{"formula": "Ba2Bi4Mg2Sc", "sg": "C2/m, monoclinic", "xc": "r2SCAN+rVV10", "volume of the unit cell (18 atoms) [Å³]": 583.0, "volume per atom [Å³]": 32.39}
{"formula": "Sr2TeAt2", "sg": "P-3m1", "xc": "r2SCAN+rVV10", "volume of the conventional unit cell (Z = 1) [Å³]": 217.9}
{"formula": "AuIn2PSe2", "sg": "I-4m2, tetragonal", "xc": "r2SCAN+rVV10", "cell volume (Z = 2) [Å³]": 319.8}
{"formula": "GeO8Ti3", "sg": "Pmmm, orthorhombic", "xc": "rigid-ion Morse (force field)", "cell volume V (12 atoms) [Å³]": 122.3, "volume per atom [Å³]": 10.19}
{"formula": "HgPb5Se5Te", "sg": "P3m1, trigonal", "xc": "DFT-PBEsol", "cell volume V [Å³]": 417.7, "number of formula units Z": 1}
{"formula": "AlCo2InO8", "sg": "P-1, triclinic", "xc": "DFT-r2SCAN", "cell volume V [Å³]": 116.8, "number of formula units Z": 1}
{"formula": "BaGaIrO6", "sg": "P312, trigonal", "xc": "MACE-MPA-0 (machine-learned potential)", "cell volume V (9 atoms) [Å³]": 140.0, "volume per atom [Å³]": 15.56}
{"formula": "O6PbSnV2", "sg": "Fm-3m, cubic", "xc": "DFT-PBEsol", "unit cell volume (40 atoms) [Å³]": 454.2, "volume per atom [Å³]": 11.36}
{"formula": "Al54Nb13W14O81", "sg": "P321", "xc": "DFT-r2SCAN", "volume of the conventional unit cell (162 atoms) [Å³]": 1612}
{"formula": "NbPt3", "sg": "P21/m, monoclinic", "xc": "revTPSS", "cell volume (16 atoms) [Å³]": 246.2}
{"formula": "Al4CN3Ti8", "sg": "P-3m1, trigonal", "xc": "PET-OMat-S (machine-learned potential)", "unit cell volume [Å³]": 215.3, "number of atoms in the cell": 16}
{"formula": "strontium bismuth niobate", "sg": "I4/mmm, tetragonal", "xc": "DFT-r2SCAN", "volume of the unit cell [Å³]": 375.8, "number of formula units Z": 2}
{"formula": "Cu2HfSe4Tl2", "sg": "C2/m, monoclinic", "xc": "DFT-PBEsol", "conventional cell volume [Å³]": 402.7, "number of formula units Z": 2}
{"formula": "Re3B", "sg": "Cmcm", "xc": "optB88-vdW", "unit-cell volume [Å³]": 201.4, "number of formula units Z": 4}
{"formula": "Ga2Se2Te", "sg": "Cc, monoclinic", "xc": "rev-vdW-DF2", "unit cell volume [Å³]": 541.2, "number of formula units Z": 4}
{"formula": "BiSTe", "sg": "C2/m, monoclinic", "xc": "DFT-PBEsol", "unit-cell volume (12 atoms) [Å³]": 353.9}
{"formula": "In5N3P2", "sg": "R3m, rhombohedral", "xc": "DFT-HSE06", "unit cell volume (hexagonal axes, Z = 3) [Å³]": 574.1}
{"formula": "safflorite (cobalt diarsenide)", "sg": "Pnnm, orthorhombic", "xc": "PET-OMAD-S (machine-learned potential)", "volume of the conventional unit cell (Z = 2) [Å³]": 90.57}
{"formula": "CrAlP2", "sg": "I-42d", "xc": "DFT-PBE", "volume of the unit cell [Å³]": 325.6, "number of atoms in the cell": 16}
{"formula": "Ag3AsS3", "sg": "R3c", "xc": "DFT-PBE", "cell volume (hexagonal axes, Z = 6) [Å³]": 956.7}
{"formula": "Cd2Cl3Hg2I5", "sg": "Pmm2, orthorhombic", "xc": "PBE+D3(BJ)", "unit cell volume [Å³]": 423.6, "number of formula units Z": 1}
{"formula": "CuO6Rh2", "sg": "Pmn21, orthorhombic", "xc": "DFT-r2SCAN", "cell volume (Z = 2) [Å³]": 182.5}
{"formula": "BiSSe", "sg": "C2/m, monoclinic", "xc": "PET-OMat-S+D3(BJ) (machine-learned potential)", "conventional cell volume [Å³]": 592.0, "number of formula units Z": 8}
{"formula": "Ca11F12MgO12", "sg": "P1, triclinic", "xc": "DFT-r2SCAN", "conventional cell volume (36 atoms) [Å³]": 461.5}
{"formula": "Ag2RhSc", "sg": "I4/mmm, tetragonal", "xc": "DFT-r2SCAN", "unit cell volume [Å³]": 133.3, "number of formula units Z": 2}
{"formula": "Ta4Cr3RuN4", "sg": "I4mm", "xc": "PET-OMat-S (machine-learned potential)", "unit cell volume [Å³]": 274.8, "number of atoms in the cell": 24}
{"formula": "BaLaMoO6Ti", "sg": "Pc, monoclinic", "xc": "DFT-r2SCAN", "volume of the conventional unit cell (20 atoms) [Å³]": 258.4, "volume per atom [Å³]": 12.92}
{"formula": "La3SnTe2", "sg": "C2/c, monoclinic", "xc": "r2SCAN+rVV10", "conventional cell volume [Å³]": 827.8, "number of atoms in the cell": 24, "volume per atom [Å³]": 34.49}
{"formula": "LiSc3Rh8Ga4", "sg": "Pm-3m", "xc": "DFT-r2SCAN", "cell volume (Z = 1) [Å³]": 228.3}
{"formula": "Pd4Te", "sg": "Fdd2", "xc": "DFT-r2SCAN", "cell volume (Z = 8) [Å³]": 662.4}
{"formula": "GaAlAs2", "sg": "P3m1", "xc": "DFT (LDA)", "volume of the conventional unit cell (4 atoms) [Å³]": 89.06, "volume per atom [Å³]": 22.27}
{"formula": "LiMgH3", "sg": "R3c", "xc": "r2SCAN+D3(BJ)", "unit-cell volume (hexagonal axes, Z = 6) [Å³]": 272.6}